crystal	symmetry	method	electron-phonon coupling constant λ
CaSiH	#166	linear response in r2SCAN	0.29
C14 YMg2	P63/mmc	linear response in PBEsol	0.47
RhBe2	#139	linear response in PBEsol	0.35
NbBS	P-3m1	linear response in PBEsol	0.38